LaPtAlGe (space group Cmcm) by SevenNet-l3i5 (machine-learned potential) -> unit-cell volume (Z = 4) 340.4 Å³
Hf3Cr2FeAu3Si6 (space group F222) by PET-OMat-S (machine-learned potential) -> cell volume 943.4 Å³, number of atoms in the cell 60